With PBE, we obtain for rutile tellurium(IV) oxide a conventional cell volume (Z = 2) of 88.84 Å³. Calculations on Co₄ZnGe₂ [R-3m, No. 166] with r²SCAN yield a conventional cell volume (hexagonal axes) of 256.6 Å³ and a number of formula units Z of 3. With r2SCAN+U, we obtain for FeTiF6 [P-1] a conventional cell volume (Z = 1) of 107.7 Å³. With PET-OMat-S (machine-learned potential), we obtain for Pt₂HfSi [P2₁/m, No. 11] (remark: doubtful: it relaxed to a cell whose proportions differ from the given one's by over 8%) a conventional cell volume (8 atoms) of 139.1 Å³. With MS0, we obtain for La₃Cd₂ [I4/mmm, No. 139] a conventional cell volume (10 atoms) of 307.6 Å³. With PBE+D3(BJ), we obtain for Cd₃Zn₅S₈ [Pm, No. 6] a conventional cell volume of 341.0 Å³ and a number of atoms in the cell of 16. With PBEsol, we obtain for CsInVCl₆ [P312, No. 149] (remark: not the ground state) a conventional cell volume of 281.5 Å³ and a number of atoms in the cell of 9. Calculations on CuNi₆O₈ [Immm, No. 71] with r²SCAN yield a conventional cell volume (Z = 2) of 282.6 Å³ and a volume per atom of 9.420 Å³.